DFT results

With r²SCAN+U, we obtain for CaPbV₂O₈ in Cc a volume of the conventional unit cell (Z = 4) of 636.5 Å³.

Calculations on ErAuO2 in R-3m with r2SCAN yield a volume of the conventional unit cell (hexagonal axes) of 191.4 Å³, a number of atoms in the cell of 12 and a volume per atom of 15.95 Å³.

With LDA, we obtain for TlSe-type In₀.₅Ga₀.₅Se a volume of the conventional unit cell of 381.0 Å³ and a number of atoms in the cell of 16.

With HSE06, we obtain for Hf₃NbC₄ in Pm3̄m a volume of the conventional unit cell of 96.63 Å³ and a number of formula units Z of 1.